Computed values

- Zn4InSe5 (space group R3m): r²SCAN+rVV10 N_3d(EF) of Zn in states/(eV·Zn atom) 0.002, N_5s(EF) of In in states/(eV·In atom) 0.34, N_5p(EF) of In in states/(eV·In atom) 0.084, N_4p(EF) of Se in states/(eV·Se atom) 0.093